First-principles data

Compound & Space group & System & Functional & Result \\
\hline
NaAl(CO3)2 & R-3 & compare: mixture & GGA-PBEsol & GGA-PBEsol atomic volume 9.80 Å^3/atom; PBEsol formation energy -2.003 eV/atom \\
As2 Ge2 Hf2 Zn1 & #115 & compare: mixture & GGA-PBEsol & GGA-PBEsol atomic volume 18.19 Å^3/atom; PBEsol formation energy -0.591 eV/atom \\
Rh1 Sc3 Si3 & #62 & compare: mixture & GGA-PBEsol & GGA-PBEsol atomic volume 16.71 Å^3/atom; PBEsol formation energy -1.030 eV/atom; largest atomic magnetic moment calculated with the PBEsol functional 0.00 μB \\